Calculations on a Se antisite on the Zn site in ordered Cd0.5Zn0.5Se (space group I-42d) with DD-RSH-CAM (remark: further charges may be stable) yield a transition level above valence band (+2/+1) of 0.47 eV, a transition level below conduction band (+2/+1) of 1.98 eV, a transition level above valence band (+1/0) of 0.81 eV, a transition level below conduction band (+1/0) of 1.64 eV, a transition level above valence band (0/-2) of 2.16 eV and a transition level below conduction band (0/-2) of 0.30 eV.
Calculations on an O vacancy defect in NbLi7O6 (space group R3) with DFT-HSE06 (remark: The perfect crystal gains by a distortion that a defect or a carrier set off in another calculation, so it is probably unstable at 0 K, and these numbers are for the undistorted form) yield a transition level above valence band (+2/+1) of 3.35 eV, a transition level below conduction band (+2/+1) of 2.01 eV, a transition level above valence band (+1/0) of 4.09 eV, a transition level below conduction band (+1/0) of 1.27 eV, a transition level above valence band (0/-1) of 4.63 eV and a transition level below conduction band (0/-1) of 0.73 eV.
Calculations on a N atom occupying an O lattice site in Ta3LaO9 (space group C2/m) (Wyckoff position 8j (0.01, 0.24, 0.77)) with DFT-HSE06 (remark: further charges may be stable) yield a transition level above valence band (+3/+2) of 1.05 eV, a transition level below conduction band (+3/+2) of 2.74 eV, a transition level above valence band (+2/0) of 1.53 eV, a transition level below conduction band (+2/0) of 2.26 eV, a transition level above valence band (0/-1) of 1.59 eV and a transition level below conduction band (0/-1) of 2.20 eV.
Calculations on interstitial F in Ba3AlF9 (space group Pnma) with DFT-HSE06 yield a transition level above valence band (+1/0) of 0.53 eV, a transition level below conduction band (+1/0) of 8.42 eV, a transition level above valence band (0/-1) of 2.14 eV and a transition level below conduction band (0/-1) of 6.81 eV.
With r2SCAN+rVV10 with HSE06 band edges, we obtain for H on As's site in zinc-blende InAs (space group F-43m) (remark: further charges may be stable) a transition level above valence band (+2/0) of 0.31 eV and a transition level below conduction band (+2/0) of 0.11 eV.
With r2SCAN+rVV10 with HSE06 band edges, we obtain for interstitial Cr in 2H-tungsten diselenide (remark: further charges may be stable) a transition level above valence band (+2/+1) of 0.02 eV and a transition level below conduction band (+2/+1) of 1.48 eV.
Calculations on a Cd antisite on the Ag site in AlCd2AgS4 (space group I-42m) with DFT-HSE06 yield a transition level above valence band (+1/0) of 2.43 eV and a transition level below conduction band (+1/0) of 0.04 eV.
Calculations on an As antisite on the Li site in β-LiAsSe2 with r2SCAN with HSE06 band edges (remark: further charges may be stable) yield a transition level above valence band (+2/+1) of 1.20 eV, a transition level below conduction band (+2/+1) of 0.09 eV and a transition level below conduction band (+1/0) of 0.02 eV.
Calculations on an In antisite on the Zn site in cubic zinc indium sulfide (space group Fd-3m) with DD-RSH-CAM (remark: further charges may be stable) yield a transition level above valence band (+1/-1) of 2.69 eV and a transition level below conduction band (+1/-1) of 0.08 eV.
With DD-RSH-CAM, we obtain for a Li antisite on the Ge site in lithium metagermanate (space group Cmc21) a transition level above valence band (0/-1) of 4.92 eV, a transition level below conduction band (0/-1) of 3.18 eV, a transition level above valence band (-1/-2) of 6.25 eV and a transition level below conduction band (-1/-2) of 1.85 eV.
With DD-RSH-CAM, we obtain for a N atom occupying a S lattice site in InAgSeS (space group Cc) a transition level above valence band (0/-1) of 0.80 eV and a transition level below conduction band (0/-1) of 0.83 eV.
With r2SCAN+rVV10 with HSE06 band edges, we obtain for a F atom occupying a Te lattice site in ZrGeTe4 (space group Cmc21) (position 4a, x/a = 0, y/b = 0.22, z/c = 0.42) (remark: further charges may be stable) a transition level above valence band (+1/0) of 0.72 eV and a transition level below conduction band (+1/0) of 0.02 eV.
With DFT-HSE06, we obtain for an O atom occupying a Sb lattice site in Pt4ZrHf2Sb4 (space group I-42m) (multiplicity 4, Wyckoff letter c, fractional position 0, 0.5, 0) (remark: further charges may be stable) a transition level above valence band (0/-1) of 0.73 eV, a transition level below conduction band (0/-1) of 0.74 eV, a transition level above valence band (-1/-2) of 1.18 eV and a transition level below conduction band (-1/-2) of 0.28 eV.
Calculations on a Cu antisite on the La site in CuLa3O2S3 (space group Pnma) (multiplicity 4, Wyckoff letter c, fractional position 0.37, 0.25, 0.1) with DFT-HSE06 (remark: further charges may be stable) yield a transition level above valence band (-1/-2) of 0.09 eV and a transition level below conduction band (-1/-2) of 1.74 eV.
With DFT-HSE06, we obtain for a Cu vacancy defect in HfCu2Te3 (space group C2/m) (atomic position 4i: 0.29, 0, 0.58) a transition level above valence band (0/-1) of 0.02 eV and a transition level below conduction band (0/-1) of 0.53 eV.
Calculations on a Mg atom occupying an In lattice site in Al2InAs3 (space group Cc) with DFT-HSE06 yield a transition level above valence band (0/-1) of 0.04 eV and a transition level below conduction band (0/-1) of 1.99 eV.
Calculations on interstitial Nb in NbOF3 (space group Cmcm) with DD-RSH-CAM yield a transition level above valence band (+5/+4) of 4.33 eV, a transition level below conduction band (+5/+4) of 1.53 eV, a transition level above valence band (+4/+3) of 5.20 eV and a transition level below conduction band (+4/+3) of 0.65 eV.
Calculations on an Al atom occupying a Hf lattice site in ordered Hf0.75Zr0.25O2 (space group P1) (position 1a, x/a = 0, y/b = 0, z/c = 0) with r2SCAN with HSE06 band edges (remark: further charges may be stable) yield a transition level above valence band (+1/-1) of 1.09 eV and a transition level below conduction band (+1/-1) of 4.69 eV.
Calculations on an O vacancy defect in PdB2O4 (space group I-42d) (crystallographic site 8d, x/a = 0.25, y/b = 0.25, z/c = 0.12) with DD-RSH-CAM (remark: further charges may be stable) yield a transition level above valence band (+2/+1) of 1.58 eV, a transition level below conduction band (+2/+1) of 3.26 eV, a transition level above valence band (+1/0) of 4.50 eV and a transition level below conduction band (+1/0) of 0.34 eV.
With DFT-HSE06, we obtain for a Nb atom occupying a W lattice site in tetragonal WCaSr2O6 (remark: further charges may be stable; The perfect crystal gains by a distortion that a defect or a carrier set off in another calculation, so it is probably unstable at 0 K, and these numbers are for the undistorted form) a transition level above valence band (+1/-1) of 1.46 eV and a transition level below conduction band (+1/-1) of 3.07 eV.
Calculations on a Co atom occupying a Zn lattice site in indium gallium zinc oxide (space group R3m) with DD-RSH-CAM (remark: further charges may be stable) yield a transition level above valence band (+1/0) of 2.44 eV and a transition level below conduction band (+1/0) of 2.03 eV.
Calculations on a Ge atom occupying a P lattice site in RuAsP (space group Pmn21) with r2SCAN with HSE06 band edges yield a transition level above valence band (0/-1) of 0.01 eV and a transition level below conduction band (0/-1) of 0.99 eV.
Calculations on Si on Zr's site in reidite (ZrSiO4) (space group I41/a) with r2SCAN with HSE06 band edges (remark: further charges may be stable) yield a transition level above valence band (-1/-2) of 4.95 eV and a transition level below conduction band (-1/-2) of 1.03 eV.
With DD-RSH-CAM, we obtain for a S vacancy defect in ordered W0.5Mo0.5S2 (space group Amm2) (Wyck. 4d, x/a = 0, y/b = 0.12, z/c = 0.33) a transition level above valence band (0/-1) of 0.85 eV and a transition level below conduction band (0/-1) of 0.72 eV.